Calculated properties

compound	space group	functional	reflectance (450 nm) [%]	reflectance (550 nm) [%]	reflectance (633 nm) [%]	reflectance (650 nm) [%]
LaCoRh2B	#123	r2SCAN	50	56	55	54